| formula | symmetry | functional | result |
|---|---|---|---|
| Al₂NP | R3̄m, #166 | PET-OMat-S (machine-learned potential) | cell volume V (hexagonal axes, 12 atoms) 143.9 Å³; volume per atom 11.99 Å³ |
| Al₁₂Ag₃Au | Im3̄m, #229 | MACE-MPA-0 (machine-learned potential) | cell volume V (Z = 2) 530.2 Å³ |
| PtTa₂Te₂Se₄ | C2/m, #12 | rVV10 | cell volume V (Z = 2) 444.8 Å³; volume per atom 24.71 Å³ |
| ZnSc₂In | Cmcm, #63 | HSE06 hybrid DFT | cell volume V 330.8 Å³; number of formula units Z 4 |
| SbTeO | I4/mmm, #139 | LAK | cell volume V (Z = 4) 278.9 Å³ |
| RuCoAl₂ | Fm3̄m, #225 | DFT (PBEsol) | cell volume V 196.7 Å³; number of atoms in the cell 16 |
| CsZnI3 | C2/m | DFT (PBEsol) | cell volume V 848.8 Å³; number of formula units Z 4 |
| Ti2Nb2CuGe | F222 | DFT (PBEsol) | cell volume V (24 atoms) 378.2 Å³ |
| Mn2SeTe | P-6m2 | MACE-MPA-0 (machine-learned potential) | cell volume V 87.10 Å³; number of formula units Z 1 |
| CsRbMoSeS₂ | C2/m, #12 | r²SCAN+rVV10 | cell volume V 793.9 Å³; number of formula units Z 4 |
| Nb₄CO₃ | Pmmm, #47 | DFT (PBEsol) | cell volume V (8 atoms) 87.21 Å³ |
| manganese dioxide (MnO₂) | P4₂nm, #102 | DFT (PBE) | cell volume V 56.53 Å³; number of formula units Z 2 |
| TiV2CrN4 | R3m | DFT (PBEsol) | cell volume V (hexagonal axes, Z = 3) 207.4 Å³ |
| CsAgSn₃ | I4mm, #107 | r²SCAN+rVV10 | cell volume V (Z = 2) 300.4 Å³ |
| thorium oxyfluoride (ThOF₂) | P3̄c1, #165 | r2SCAN meta-GGA | cell volume V (Z = 6) 311.8 Å³ |
| TiSnO3 | R-3 | HSE06 hybrid DFT | cell volume V (hexagonal axes, 30 atoms) 513.0 Å³; volume per atom 17.10 Å³ |